Task: estimate the PBEsol result for face-centered cubic cobalt.
Answer: conventional cell volume (4 atoms) 41.54 Å³

Q: What does r2SCAN+rVV10 give for Sr2CeNpP4 [P2/m]?
A: The unit cell volume (Z = 1) is 209.0 Å³.

Q: What does HSE06 give for In7Ag [P-6m2, no. 187]?
A: The unit cell volume (Z = 1) is 204.7 Å³.

Task: estimate the SevenNet-l3i5 (machine-learned potential) result for CuInF4 [Cmmm, no. 65].
Answer: unit-cell volume (12 atoms) 175.8 Å³

Q: What does GFN1-xTB (tight binding) give for Ga3AlAs3N [Pmm2, no. 25]?
A: The unit-cell volume (8 atoms) is 160.2 Å³ and the volume per atom is 20.02 Å³.

Q: What does PET-OMat-S (machine-learned potential) give for Nb5CuAl4 [P4/mmm, no. 123]?
A: The conventional cell volume (Z = 1) is 165.9 Å³.

Q: What does PBEsol give for BaLa5Te8 [I-4, no. 82]?
A: The volume of the unit cell (28 atoms) is 890.9 Å³.

Task: estimate the PET-OMat-S (machine-learned potential) result for VRu3 [I4/mmm].
Answer: conventional cell volume (Z = 2) 110.0 Å³

Q: What does MACE-MPA-0 (machine-learned potential) give for Ca5Ga [P4/mmm]?
A: The cell volume (6 atoms) is 216.5 Å³ and the volume per atom is 36.09 Å³.

Q: What does r2SCAN give for CaLa3VO8 [Cmcm]?
A: The cell volume V is 817.4 Å³ and the number of formula units Z is 4.

Task: estimate the MACE-MPA-0 (machine-learned potential) result for BaScP2O8 [P-3m1].
Answer: volume of the conventional unit cell (12 atoms) 188.9 Å³

Q: What does optB88-vdW give for CS2 [P42/mnm]?
A: The conventional cell volume is 155.9 Å³ and the number of formula units Z is 2.

Q: What does HSE06 give for LaAlTaNbO8 [P2, no. 3]?
A: The volume of the unit cell is 144.8 Å³ and the number of formula units Z is 1.

Task: estimate the r2SCAN result for YV4O8 [P21/c, no. 14].
Answer: cell volume V (Z = 4) 560.0 Å³

Task: estimate the rev-vdW-DF2 result for NbO2(NO3) [P-1, no. 2].
Answer: volume of the conventional unit cell 179.8 Å³, number of formula units Z 2 and volume per atom 12.84 Å³

Task: estimate the r2SCAN result for Mo2Rh2Pt5 [C2/m].
Answer: cell volume 267.3 Å³ and number of formula units Z 2

Task: estimate the PBE result for Pb2SnTiO6 [P4/mmm].
Answer: conventional cell volume 132.9 Å³ and number of atoms in the cell 10

Q: What does r2SCAN+rVV10 give for C10H14CoN8O2 [C2/m]?
A: The conventional cell volume (Z = 2) is 698.6 Å³.

Task: estimate the r2SCAN result for Co3Ga2B2 [Cmmm, no. 65].
Answer: unit cell volume (14 atoms) 136.2 Å³

Task: estimate the r2SCAN result for chalcopyrite zinc germanium nitride.
Answer: unit cell volume (16 atoms) 181.1 Å³

Task: estimate the EAM (force field) result for TiTaCo6 [P-6m2, no. 187].
Answer: volume of the conventional unit cell 99.37 Å³, number of formula units Z 1 and volume per atom 12.42 Å³

Task: estimate the r2SCAN-L result for Ru3Ga [Fm-3m, no. 225].
Answer: unit-cell volume (16 atoms) 226.2 Å³

Q: What does r2SCAN+rVV10 give for Ge2S4F [C2221, no. 20]?
A: The cell volume V is 2477 Å³ and the number of formula units Z is 16.

Q: What does PBEsol give for tantalum pentoxide [C2/m, no. 12]?
A: The unit cell volume is 193.5 Å³ and the number of atoms in the cell is 14.